## barium nickelate (BaNiO3) (P6_3cm)
r²SCAN results
unit cell volume (30 atoms): 397.5 Å³
volume per atom: 13.25 Å³

## strontium niobium selenide SrNb2Se6 (C2/m)
GGA-PBEsol results
unit cell volume (Z = 2): 511.1 Å³

## yttrium ruthenium lead silicide YRuPbSi (P2_1/m)
HSEsol results
cell volume: 161.8 Å³
number of atoms in the cell: 8

## α′-Ag3In (Pm-3m)
PET-OMAD-S (machine-learned potential) results
unit cell volume (Z = 1): 71.02 Å³

## rubidium thallium indium hydride Rb2TlInH4 (Amm2)
HSE results
cell volume: 391.0 Å³
number of atoms in the cell: 16
volume per atom: 24.44 Å³

## barium calcium bismuth bromide BaCaBiBr (R-3m)
r²SCAN results
conventional cell volume (hexagonal axes, Z = 6): 956.3 Å³

## barium cyanamide (BaCN2) (R-3m)
r²SCAN results
unit cell volume (hexagonal axes): 245.3 Å³
number of atoms in the cell: 12
volume per atom: 20.44 Å³

## Ni-Ag compound NiAg6 (I4/mmm)
r²SCAN results
unit cell volume: 227.4 Å³
number of formula units Z: 2

## SiGe (I-4m2)
GFN1-xTB (tight binding) results
cell volume V: 71.49 Å³
number of atoms in the cell: 4

## CrFe2AuN (P4/mmm)
GGA-PBEsol results
unit cell volume (Z = 1): 56.47 Å³

## hafnium vanadium oxide HfV2O4 (Imma)
r²SCAN results
cell volume V: 289.7 Å³
number of formula units Z: 4
volume per atom: 10.35 Å³

## HfSi2O6 (C222)
SevenNet-l3i5 (machine-learned potential) results
cell volume (Z = 2): 309.9 Å³
volume per atom: 17.22 Å³

## HfSeTe (P3m1)
r²SCAN+D3(BJ)-ATM+SOC results
cell volume V (9 atoms): 253.0 Å³

## bcc tantalum
r²SCAN results
volume of the conventional unit cell: 36.19 Å³
number of atoms in the cell: 2

## Pd2GeSi (P2_1)
r²SCAN results
remark: doubtful: it relaxed to a cell whose proportions differ from the given one's by over 8%
cell volume V: 128.2 Å³
number of formula units Z: 2

## Sr2HfNbO6 (P4/mmm)
GGA-PBE results
unit cell volume (10 atoms): 138.0 Å³

## Ti-Hf-Pd compound TiHfPd6 (P4/mmm)
mBEEF results
unit cell volume: 119.8 Å³
number of formula units Z: 1

## Y-Pt-Be compound YPt2Be2 (Fddd)
r²SCAN results
unit cell volume (40 atoms): 644.0 Å³

## cubic strontium molybdate(IV)
GGA-PBEsol results
volume of the conventional unit cell: 61.53 Å³
number of formula units Z: 1

## Mn-Pt compound Mn3Pt2 (P4/mmm)
PET-OMat-S (machine-learned potential) results
remark: not the ground state
cell volume: 145.9 Å³
number of formula units Z: 2

## lutetium molybdenum oxide Lu2MoO6 (P2/c)
r²SCAN results
volume of the conventional unit cell: 427.0 Å³
number of formula units Z: 4
volume per atom: 11.86 Å³

## zinc silicon phosphide (ZnSiP2) (P3m1)
PET-OMat-S (machine-learned potential) results
unit cell volume: 78.30 Å³
number of atoms in the cell: 4

## diamond-cubic Ge (Fd-3m)
r²SCAN+rVV10 results
unit cell volume: 180.4 Å³
number of atoms in the cell: 8

## Y-Hf-Ti-Rh compound Y2HfTi3Rh6 (I4mm)
GGA-PBEsol results
unit-cell volume: 395.9 Å³
number of formula units Z: 2

## sodium neodymium selenide NaNdSe2 (R-3m)
r²SCAN+rVV10 results
cell volume V (hexagonal axes): 322.6 Å³
number of formula units Z: 3

## Sn2S3Se (Cm)
PBE+D3(BJ) results
volume of the conventional unit cell: 279.1 Å³
number of formula units Z: 2
volume per atom: 23.25 Å³

## (SF3)(BF4) (Pnma)
r²SCAN+rVV10 results
cell volume V (36 atoms): 442.1 Å³

## LiYI4 (P2/m)
r²SCAN+D3(BJ) results
conventional cell volume: 222.2 Å³
number of atoms in the cell: 6
volume per atom: 37.03 Å³

## Mg2In2I3BrCl2 (Fmmm)
BEEF-vdW results
cell volume: 1339 Å³
number of formula units Z: 4

## TaF5 (P21/c)
r²SCAN+rVV10 results
volume of the conventional unit cell: 331.0 Å³
number of formula units Z: 4
volume per atom: 13.79 Å³

## Li2ZnBrCl3 (Cm)
PET-OMAD-S+D3(BJ) (machine-learned potential) results
volume of the unit cell: 306.8 Å³
number of formula units Z: 2

## delta′-niobium nitride (P6_3/mmc)
GGA-PBE results
unit cell volume: 42.92 Å³
number of formula units Z: 2
volume per atom: 10.73 Å³